First-principles data

compound & symmetry & case & functional & remark & result \\
\hline
BaReO$_{3}$ & P6$_{3}$/mmc & - & HSE06 & - & calculated energy gap 2.27 eV \\
GaInP2 & C2/m & - & r2SCAN & - & formation energy per atom -0.29 eV atom⁻¹ \\
LaCrTeO6 & P-31c & neutral Cr vacancy, Cr-rich & r2SCAN+U & - & ΔM$_{tot}$ 2 Bohr magnetons \\
Ba$_{4}$RuIr$_{2}$O$_{10}$ & Cmc2$_{1}$ & - & r2SCAN & - & depth of the opposite-spin VBM below the overall VBM 0.07 eV; onset of opposite-spin states above the bottom of the conduction band 0.22 eV \\
LaO & Fddd & - & r2SCAN+rVV10 & - & n(La 5d) per atom summed over filled states 1.4; centroid of the occupied La 5d PDOS (E$_{F}$ = 0) -3.62 eV; n(La 4f) per atom summed over filled states 0.2; centroid of the occupied La 4f PDOS (E$_{F}$ = 0) -4.24 eV; n(O 2p) per atom summed over filled states 4.7; centroid of the occupied O 2p PDOS (E$_{F}$ = 0) -5.05 eV \\
rubidium tetraphenylborate & I-42m & p-type carriers & HSE06 + SOC & The holes are so heavy that they may hop rather than move in bands, which the calculation assumes & Seebeck coefficient S at T = 600 K and doping concentration 1e+18 cm⁻³ 807 μV K⁻¹; Seebeck coefficient S at T = 600 K and doping concentration 1e+19 cm⁻³ 608 μV K⁻¹; Seebeck coefficient S at T = 600 K and doping concentration 1e+20 cm⁻³ 409 μV K⁻¹; Seebeck coefficient S at T = 600 K and doping concentration 1e+21 cm⁻³ 204 μV K⁻¹ \\
Eu5O4(SeO3)2Cl3 & C2/m & - & r2SCAN & - & distance between the nearest selenium and oxygen atoms 1.67 Å; distance between the nearest europium and oxygen atoms 2.26 Å; distance between the nearest europium and chlorine atoms 2.89 Å \\
EuRhSi3 & I4mm & neutral Si vacancy (5-fold site), 25-atom cell, from the pure elements & PBEsol & - & E$_{form}$ 2.24 eV \\